rhombohedral BiBr6Ir in R3 by optB86b-vdW → unit cell volume (hexagonal axes, 24 atoms) 735.4 Å³, volume per atom 30.64 Å³
trigonal AlO2Pt3 in P3m1 by DFT (r2SCAN) → unit cell volume 216.4 Å³, number of atoms in the cell 18
hexagonal AlRh3 in P6_3/mmc by SevenNet-l3i5 (machine-learned potential) → unit cell volume 113.2 Å³, number of atoms in the cell 8, volume per atom 14.14 Å³
La2Co2AlSi in P4mm by DFT (PBEsol) → unit cell volume 118.7 Å³, number of atoms in the cell 6
triclinic Ge3Hf2N8Zr in P1 by DFT (PBEsol) → unit cell volume 173.8 Å³, number of formula units Z 1
rhombohedral As2CaLi4 in R-3m by optB88-vdW → unit cell volume (hexagonal axes, 21 atoms) 380.5 Å³
rhombohedral BaNNa3Sr in R3m by DFT (r2SCAN) → unit cell volume (hexagonal axes) 641.7 Å³, number of atoms in the cell 18, volume per atom 35.65 Å³
trigonal CaRh2S6 in P-31m by DFT (PBEsol) → unit cell volume 166.7 Å³, number of formula units Z 1
LiLaTe2 in R-3m by r²SCAN+rVV10 → unit cell volume (hexagonal axes) 377.3 Å³, number of formula units Z 3, volume per atom 31.44 Å³
tetragonal Li2RuZr3 in P4/mmm by r²SCAN+SOC → unit cell volume (Z = 1) 109.6 Å³
colquiriite-type AlF6LiSr by DFT (r2SCAN) → unit cell volume (18 atoms) 228.2 Å³, volume per atom 12.68 Å³
Cd5SSe4 in Cm by DFT (r2SCAN) → unit cell volume (20 atoms) 563.9 Å³, volume per atom 28.19 Å³
hexagonal Ga3HTi3W2 in P6_3/mcm by DFT (PBE) → unit cell volume 260.8 Å³, number of atoms in the cell 18, volume per atom 14.49 Å³
rhombohedral WZr6 in R-3 by EAM (force field) → unit cell volume (hexagonal axes, 21 atoms) 454.9 Å³, volume per atom 21.66 Å³
NiCo in P2/m by EAM (force field) → unit cell volume 132.3 Å³, number of formula units Z 6
half-Heusler HfNiSn in F-43m by r²SCAN0 → unit cell volume (12 atoms) 221.3 Å³, volume per atom 18.44 Å³
monoclinic Ca2MnO6Sb in C2/m by r²SCAN+rVV10 (remark: not the ground state) → unit cell volume (Z = 2) 234.0 Å³
chalcopyrite As2CdGe by r²SCAN+rVV10 → unit cell volume 398.7 Å³, number of formula units Z 4
orthorhombic O4SiSn in Cmmm by PET-OMat-S (machine-learned potential) → unit cell volume 122.6 Å³, number of atoms in the cell 12, volume per atom 10.22 Å³
TiVS4 in I41md by DFT (r2SCAN) → unit cell volume 443.3 Å³, number of formula units Z 4
orthorhombic BaN2 in Immm by DFT (r2SCAN) → unit cell volume (Z = 2) 120.9 Å³
cubic AuCaCdLa in F-43m by DFT (PBEsol) → unit cell volume (16 atoms) 414.1 Å³, volume per atom 25.88 Å³
rhombohedral CrFe3Nb2 in R-3m by DFT (PBEsol) → unit cell volume (hexagonal axes, Z = 3) 225.8 Å³
BaBF5 in Pmn21 by DFT (PBEsol) → unit cell volume 187.0 Å³, number of formula units Z 2
rhombohedral F4PbSr in R-3m by DFT (PBEsol) → unit cell volume (hexagonal axes, 18 atoms) 297.4 Å³
trigonal B2GaN2P in P3m1 by PET-OMat-S (machine-learned potential) → unit cell volume 59.27 Å³, number of atoms in the cell 6
monoclinic Au2Ge3Pd2SiSr2 in C2 by GAM → unit cell volume (20 atoms) 429.4 Å³, volume per atom 21.47 Å³
phi-AgIn2 by HISS → unit cell volume 269.0 Å³, number of atoms in the cell 12, volume per atom 22.42 Å³
tetragonal AgGa2PSe2 in I-4m2 by MACE-MPA-0 (machine-learned potential) → unit cell volume (12 atoms) 288.8 Å³, volume per atom 24.07 Å³
tetragonal HgNa2Se4Sn in I-4 by DFT (PBEsol) → unit cell volume 486.6 Å³, number of atoms in the cell 16, volume per atom 30.41 Å³
BaLaLuReSiO3 in P4/nmm by DFT (r2SCAN) → unit cell volume (16 atoms) 282.2 Å³, volume per atom 17.64 Å³
tetragonal BInP2 in P-4m2 by PET-OMAD-S (machine-learned potential) → unit cell volume 70.14 Å³, number of formula units Z 1